{"formula": "hexagonal GeAs₂Te₄", "sg": "P6₃mc", "xc": "rev-vdW-DF2", "cell volume V [Å³]": 394.7, "number of formula units Z": 2}
{"formula": "monoclinic Sr₂SbSnP", "sg": "P2₁/m", "xc": "HSE06", "cell volume V (Z = 2) [Å³]": 335.8}
{"formula": "monoclinic VCl₂", "sg": "C2/m", "xc": "PET-OMat-S+D3(BJ) (machine-learned potential)", "remark": "doubtful: it relaxed to a cell whose proportions differ from the given one's by over 8%", "cell volume V [Å³]": 125.0, "number of atoms in the cell": 6}
{"formula": "Fe4CoAlSi4", "sg": "R3m", "xc": "r²SCAN", "cell volume V (hexagonal axes, Z = 3) [Å³]": 309.9}
{"formula": "tetragonal La₁₁BaSb₄Te₈", "sg": "P4/mmm", "xc": "r2SCAN+rVV10", "cell volume V (24 atoms) [Å³]": 833.0}
{"formula": "Sn2WMoSe8", "sg": "P3m1", "xc": "r2SCAN+rVV10", "cell volume V [Å³]": 276.2, "number of atoms in the cell": 12}
{"formula": "Sc3Zr3NiTe2", "sg": "P-62m", "xc": "r²SCAN", "cell volume V [Å³]": 189.9, "number of formula units Z": 1, "volume per atom [Å³]": 21.10}
{"formula": "orthorhombic Sn₃Ti₈Sr₄BaO₂₄", "sg": "Pmm2", "xc": "SCAN", "cell volume V [Å³]": 523.2, "number of formula units Z": 1}
{"formula": "Lu2Co15Ru2", "sg": "R-3m", "xc": "r²SCAN", "cell volume V (hexagonal axes, 57 atoms) [Å³]": 723.9}
{"formula": "monoclinic AlScN₂", "sg": "C2/m", "xc": "r²SCAN", "cell volume V (16 atoms) [Å³]": 184.6}
{"formula": "CoCO3F", "sg": "P-1", "xc": "r2SCAN+U+rVV10", "cell volume V (72 atoms) [Å³]": 818.6}
{"formula": "tetragonal Sn₂Au₂K", "sg": "P4/nmm", "xc": "r²SCAN", "cell volume V (10 atoms) [Å³]": 259.7, "volume per atom [Å³]": 25.97}